Simulation summary

* Ga$_{2}$SiO$_{5}$ [Pnnm]: r2SCAN net magnetic moment 0.00 μB/formula unit
* PuPd$_{2}$Si$_{2}$ [I4/mmm]: r2SCAN magnetic moment 0.00 μB/formula unit
* CoAgAl$_{2}$ [P4/mmm]: PBEsol (remark: other calculations of this phase find no net moment) magnetic moment per formula unit 0.51 μB
* delafossite AgAlO2 [R-3m]: r2SCAN net moment m per formula unit 0.00 Bohr magnetons
* half-Heusler LiAuSb: PBE total spin moment per formula unit 0.00 μB
* MnNi$_{2}$O$_{6}$ [P$\bar{3}$1m]: r²SCAN+rVV10 net magnetisation 3.00 μB per formula unit
* Ra$_{2}$ZrTiO$_{6}$ [Fm$\bar{3}$m]: HSE06 net magnetic moment 0.00 μB/formula unit
* Co$_{21}$Os$_{2}$B$_{6}$ [Fm$\bar{3}$m]: r2SCAN (remark: the magnetic order is undecided) total spin moment per formula unit 28.55 μB
* Li7Mn4CoO12 [C2]: r2SCAN (remark: not the ground state) total magnetic moment 14.00 μB/formula unit
* Th$_{2}$N$_{2}$S [P$\bar{3}$m1]: HSE06 net moment m per formula unit 0.00 Bohr magnetons
* Hf$_{3}$S$_{5}$ [I4$_{1}$/a]: r²SCAN+rVV10 magnetic moment per formula unit 0.00 μB
* LiSb$_{3}$O$_{8}$ [C2/m]: LDA net moment 0.00 μB/formula unit
* La$_{4}$Sb$_{2}$Te [I$\bar{4}$2d]: r²SCAN+rVV10 net moment 0.00 μB/formula unit
* LaPdIn [P-62m]: r2SCAN magnetic moment 0.00 μB per formula unit
* CsInO2 [I-42d]: r²SCAN+rVV10 total magnetic moment 0.00 μB/formula unit
* Ba$_{2}$FeTe$_{3}$ [P$\bar{6}$]: PBEsol (remark: another spin order may be lower) net moment 4.06 μB/formula unit